Simulation summary

Compound	Symmetry	Method	Result
Se8TeO3	C2	rev-vdW-DF2	volume of the unit cell (24 atoms) 553.6 Å³
rhombohedral TlGaSSe	R3m, #160	r2SCAN+D4	volume of the unit cell (hexagonal axes) 619.1 Å³; number of formula units Z 6; volume per atom 25.80 Å³
trigonal NiAl2	P-3m1, #164	PBEsol	volume of the unit cell (Z = 1) 40.42 Å³; volume per atom 13.47 Å³
orthorhombic Ni2TeS2	Pmn21, #31	r2SCAN+rVV10	volume of the unit cell 196.0 Å³; number of atoms in the cell 10; volume per atom 19.60 Å³